Crystal & Symmetry & System & Method & Result \\
\hline
PbCdSTe & R3m & As replacing S (As_S), 14.3% As & DFT-PBE & lattice parameter a 4.279 Å; cell length c 21.00 Å; average nearest-neighbor distance at the 6-coordinate dopant site 2.953 Å; volume change per atom 0.282 % \\
GaAl2N3 & P63mc & O replacing N (O_N) (next to 1 Al and 3 Ga), 16.7% O & DFT-PBE & lattice parameter a 3.159 Å; cell length c 15.71 Å; average nearest-neighbor distance at the 4-coordinate dopant site 2.049 Å; volume change per atom 2.815 % \\